Computed values

Crystal & Symmetry & Method & Result \\
\hline
Li4Mg2Cd2BiSb3 & Fmm2 & r2SCAN & unit-cell volume 1201 Å³; number of atoms in the cell 48; volume per atom 25.02 Å³ \\
ZnPSe₂S & C2/m, No. 12 & HSE06 & conventional cell volume (20 atoms) 495.0 Å³ \\
InAl₂P₂Sb & P3m1, No. 156 & LDA & conventional cell volume 143.4 Å³; number of formula units Z 1 \\
MoZn₃ & Pm-3m, No. 221 & r2SCAN & cell volume V 55.96 Å³; number of atoms in the cell 4 \\
B2 cobalt monoaluminide & - & EAM (force field) & unit cell volume 21.88 Å³; number of formula units Z 1 \\
Lu₃SnC & Pm-3m, No. 221 & optB88-vdW & unit-cell volume (Z = 1) 106.4 Å³; volume per atom 21.27 Å³ \\
Zn2Al3CrO8 & R-3m & r2SCAN & unit cell volume (hexagonal axes) 404.9 Å³; number of formula units Z 3; volume per atom 9.640 Å³ \\
AuCu3-type ScGa₃ & - & PBEsol & cell volume 66.51 Å³; number of atoms in the cell 4 \\
ordered ReS₀.₇₅Te₁.₂₅ & P3m1, No. 156 & LDA & volume of the unit cell (12 atoms) 247.0 Å³; volume per atom 20.58 Å³ \\
zinc silicon nitride (ZnSiN₂) & R3m, No. 160 & PBE & volume of the unit cell (hexagonal axes, 12 atoms) 129.0 Å³ \\
ZnC2N3 & P-1 & optB86b-vdW & cell volume (12 atoms) 169.1 Å³ \\
Nb2NiAs & P21/m & SevenNet-0 (machine-learned potential) & conventional cell volume 124.4 Å³; number of formula units Z 2 \\
In₂GaAl₃N₆ & P31m, No. 157 & PBE & volume of the unit cell (Z = 1) 150.1 Å³ \\
La₄SnTe₂Se & P2/m, No. 10 & r2SCAN+rVV10 & conventional cell volume (8 atoms) 263.4 Å³ \\
CaZn₃O₄ & P3m1, No. 156 & PBE & volume of the conventional unit cell (16 atoms) 216.1 Å³ \\
TiNb₄In & Amm2, No. 38 & PET-OMat-S (machine-learned potential) & unit cell volume (12 atoms) 224.2 Å³; volume per atom 18.69 Å³ \\
TlAgCd₂Se₄ & Cm, No. 8 & r2SCAN & volume of the unit cell (Z = 2) 464.3 Å³ \\
FeTiO3 & P-31c & r2SCAN+U & volume of the unit cell (Z = 4) 214.0 Å³ \\
AgScSe2 & P-3m1 & r2SCAN & unit-cell volume 87.28 Å³; number of formula units Z 1 \\
AgCuSc₂Se₄ & I-42m, No. 121 & HISS+SOC & cell volume (Z = 2) 416.6 Å³ \\
BaMg₂As₂ & Fddd, No. 70 & r2SCAN+rVV10 & unit cell volume 1086 Å³; number of formula units Z 8 \\
high-temperature barium metagermanate & - & HSE06 & volume of the conventional unit cell (20 atoms) 344.0 Å³; volume per atom 17.20 Å³ \\
hcp cobalt metal & P6₃/mmc, No. 194 & revPBE & volume of the unit cell (2 atoms) 22.18 Å³; volume per atom 11.09 Å³ \\
KGe₂AsTe & P4₂, No. 77 & r2SCAN & unit cell volume 586.6 Å³; number of formula units Z 4; volume per atom 29.33 Å³ \\